Calculated properties

BiNiIrO6 (space group P42nm) by r2SCAN+U -> elastic constant (C11) 203 GPa, elastic constant (C12) 148 GPa, elastic constant (C13) 124 GPa, elastic constant (C33) 384 GPa, elastic constant (C44) 82.6 GPa, elastic constant (C66) 159 GPa
triclinic C₁₂H₁₀Cl₂HgN₂O₄ (space group P1̄) by r2SCAN+rVV10 -> elastic constant (C11) 24.5 GPa, elastic constant (C12) 14.3 GPa, elastic constant (C13) 12.0 GPa, elastic constant (C22) 23.5 GPa, elastic constant (C23) 19.4 GPa, elastic constant (C33) 49.4 GPa
Sr2IrIn2 (space group C2/m) by DFT-r2SCAN -> elastic constant (C44) 27.7 GPa, elastic constant (C55) 24.9 GPa, elastic constant (C66) 19.6 GPa, elastic constant (C15) -2.2 GPa, elastic constant (C25) 7.1 GPa, elastic constant (C35) -0.8 GPa
monoclinic F3 O2 Pt2 (space group C2/c) by DFT-r2SCAN -> elastic constant (C11) 207 GPa, elastic constant (C12) 109 GPa, elastic constant (C13) 101 GPa, elastic constant (C22) 139 GPa, elastic constant (C23) 96.4 GPa, elastic constant (C33) 154 GPa
tetragonal Ag3 Bi1 O3 (space group I4₁) by DFT-r2SCAN -> elastic constant (C16) -3.5 GPa
C12H12Cl4N2O2Pu (space group P-1) by r2SCAN+rVV10 -> elastic constant (C24) 3.9 GPa, elastic constant (C25) -2.3 GPa, elastic constant (C26) 2.7 GPa, elastic constant (C34) 3.1 GPa, elastic constant (C35) -3.6 GPa, elastic constant (C36) 2.7 GPa
orthorhombic Ga1 Pd1 Pr1 (space group Pnma) by DFT-r2SCAN -> elastic constant (C11) 115 GPa, elastic constant (C12) 60.2 GPa, elastic constant (C13) 71.2 GPa, elastic constant (C22) 139 GPa, elastic constant (C23) 91.6 GPa, elastic constant (C33) 117 GPa
monoclinic Co(NO₃)₂·2H₂O (space group P2₁/c) by r2SCAN+U+rVV10 -> elastic constant (C11) 63.8 GPa, elastic constant (C12) 17.2 GPa, elastic constant (C13) 15.2 GPa, elastic constant (C22) 46.1 GPa, elastic constant (C23) 26.1 GPa, elastic constant (C33) 44.7 GPa
Sr2CuO2F2 (space group I4/mmm) by DFT-r2SCAN -> elastic constant (C11) 199 GPa, elastic constant (C12) 63.1 GPa, elastic constant (C13) 50.6 GPa, elastic constant (C33) 178 GPa, elastic constant (C44) 17.1 GPa, elastic constant (C66) 59.2 GPa
HoNi2Si2 (space group I4/mmm) by DFT-r2SCAN -> elastic constant (C11) 255 GPa, elastic constant (C12) 76.9 GPa, elastic constant (C13) 110 GPa, elastic constant (C33) 245 GPa, elastic constant (C44) 91.5 GPa, elastic constant (C66) 60.6 GPa
monoclinic Al2 Pd8 Sb1 (space group C2/m) by DFT-r2SCAN -> elastic constant (C46) 4.3 GPa
Y2ZnSe (space group Cmcm) by DFT-r2SCAN -> elastic constant (C44) 39.3 GPa, elastic constant (C55) 74.3 GPa, elastic constant (C66) 40.2 GPa
trigonal Mg1 S14 Sn2 Y6 (space group P3) by DFT-r2SCAN -> elastic constant (C11) 109 GPa, elastic constant (C12) 40.0 GPa, elastic constant (C13) 47.7 GPa, elastic constant (C33) 87.5 GPa, elastic constant (C44) 36.2 GPa, elastic constant (C14) 2.9 GPa
hexagonal sodium hydrogen phosphoramidate (space group P6₃) by DFT-r2SCAN -> elastic constant (C11) 104 GPa, elastic constant (C12) 34.6 GPa, elastic constant (C13) 26.5 GPa, elastic constant (C33) 47.4 GPa, elastic constant (C44) 32.0 GPa
triclinic H5 K4 O16 P1 S3 (space group P1) by DFT-r2SCAN -> elastic constant (C45) -2.7 GPa, elastic constant (C46) -0.9 GPa, elastic constant (C56) 0.3 GPa
rhombohedral Bi1 Fe2 In1 O6 (space group R3) by r2SCAN+U and HSE06 -> elastic constant (C11) 294 GPa, elastic constant (C12) 148 GPa, elastic constant (C13) 94.5 GPa, elastic constant (C33) 201 GPa, elastic constant (C44) 64.5 GPa, elastic constant (C14) 8.5 GPa
tetragonal Cu1 Pt2 W1 (space group P4/mmm) by DFT-r2SCAN -> elastic constant (C11) 441 GPa, elastic constant (C12) 114 GPa, elastic constant (C13) 204 GPa, elastic constant (C33) 319 GPa, elastic constant (C44) 137 GPa, elastic constant (C66) 90.8 GPa
Ba2PdO3 (space group Immm) by DFT-r2SCAN -> elastic constant (C11) 132 GPa, elastic constant (C12) 55.4 GPa, elastic constant (C13) 64.4 GPa, elastic constant (C22) 231 GPa, elastic constant (C23) 48.1 GPa, elastic constant (C33) 188 GPa
monoclinic Fe1 Mg2 Nb2 O8 (space group C2/c) by r2SCAN+U -> elastic constant (C44) 73.5 GPa, elastic constant (C55) 51.1 GPa, elastic constant (C66) 54.6 GPa, elastic constant (C15) -19.2 GPa, elastic constant (C25) -8.2 GPa, elastic constant (C35) -34.5 GPa
monoclinic Co1 Mg2 O8 Ta2 (space group C2/c) by r2SCAN+U -> elastic constant (C46) 3.4 GPa
trigonal caesium hexafluoroiridate(IV) (space group P3̄m1) by DFT-r2SCAN -> elastic constant (C11) 46.0 GPa, elastic constant (C12) 22.0 GPa, elastic constant (C13) 16.6 GPa, elastic constant (C33) 31.7 GPa, elastic constant (C44) 11.9 GPa, elastic constant (C14) -2.4 GPa
monoclinic As2 Ca2 Rh1 (space group C2/m) by DFT-r2SCAN -> elastic constant (C46) 2.8 GPa
AgOCN (space group P21/m) by r2SCAN+rVV10 -> elastic constant (C11) 35.9 GPa, elastic constant (C12) 15.4 GPa, elastic constant (C13) 16.2 GPa, elastic constant (C22) 41.9 GPa, elastic constant (C23) 26.3 GPa, elastic constant (C33) 44.1 GPa
monoclinic Ga1 Mg3 Sr1 (space group P2₁/m) by DFT-r2SCAN -> elastic constant (C11) 61.8 GPa, elastic constant (C12) 21.1 GPa, elastic constant (C13) 19.3 GPa, elastic constant (C22) 62.5 GPa, elastic constant (C23) 25.7 GPa, elastic constant (C33) 56.4 GPa